At the the Bethe-Salpeter equation (on r²SCAN's bands) level, PSBr (space group P21/c) shows a total oscillator strength f_tot of the first bright exciton of 0.58 per nm³, a ΔEST of 310.2 meV, a lowest bright exciton oscillator strength for optimally polarised light of 1.7 per nm³, a S1 exciton binding energy (BSE) of 0.650 eV and an energy offset ΔE of the lowest optically bright exciton from the lowest singlet state of 78 meV.

According to the Bethe-Salpeter equation (on r²SCAN's bands), CaGa2As2O7 (space group R32) has a total oscillator strength f_tot of the first bright exciton of 4.76 per nm³, a ΔEST of 758.4 meV, a lowest bright exciton oscillator strength for optimally polarised light of 7.1 per nm³, a S1 exciton binding energy (BSE) of 1.250 eV, an energy offset ΔE of the lowest optically bright exciton from the lowest singlet state of 0.000 meV and an energy of the first non-dark singlet exciton relative to the lowest singlet of 0.000 meV.

At the the Bethe-Salpeter equation (on r²SCAN's bands) level, Li2CeS3 (space group Cmmm) shows a total oscillator strength f_tot of the first bright exciton of 0.40 per nm³, a ΔEST of 68.1 meV, a S1 exciton binding energy (BSE) of 0.405 eV and an energy offset ΔE of the lowest optically bright exciton from the lowest singlet state of 59 meV.

According to the Bethe-Salpeter equation (on r²SCAN's bands), silver nitrate (space group R3m) has a total oscillator strength f_tot of the first bright exciton of 0.14 per nm³, a ΔEST of 326.0 meV, a lowest bright exciton oscillator strength for optimally polarised light of 0.2 per nm³, a S1 exciton binding energy (BSE) of 2.042 eV and an energy offset ΔE of the lowest optically bright exciton from the lowest singlet state of 968 meV.

According to the Bethe-Salpeter equation (on r²SCAN's bands), K2NaLuCl6 (space group Fm-3m) has a total oscillator strength f_tot of the first bright exciton of 0.40 per nm³, a ΔEST of 373.1 meV, a lowest bright exciton oscillator strength for optimally polarised light of 0.4 per nm³, a S1 exciton binding energy (BSE) of 2.154 eV, an energy offset ΔE of the lowest optically bright exciton from the lowest singlet state of 167 meV and an energy of the first non-dark singlet exciton relative to the lowest singlet of 167 meV.

At the the Bethe-Salpeter equation (on r²SCAN's bands) level, SrZrV2O8 (space group C2/m) shows a total oscillator strength f_tot of the first bright exciton of 0.48 per nm³, a ΔEST of 366.0 meV, a S1 exciton binding energy (BSE) of 1.411 eV and an energy offset ΔE of the lowest optically bright exciton from the lowest singlet state of 327 meV.

At the the Bethe-Salpeter equation (on r²SCAN's bands) level, AgHgVO4 (space group C2) shows a total oscillator strength f_tot of the first bright exciton of 0.24 per nm³, a ΔEST of 69.9 meV, a lowest bright exciton oscillator strength for optimally polarised light of 0.7 per nm³, a S1 exciton binding energy (BSE) of 0.553 eV and an energy offset ΔE of the lowest optically bright exciton from the lowest singlet state of 0.000 meV.

At the the Bethe-Salpeter equation (on r²SCAN's bands) level, CdCl2·2H2O (space group C2/m) shows a total oscillator strength f_tot of the first bright exciton of 2.12 per nm³, a ΔEST of 162.8 meV, a S1 exciton binding energy (BSE) of 0.929 eV and an energy offset ΔE of the lowest optically bright exciton from the lowest singlet state of 570 meV.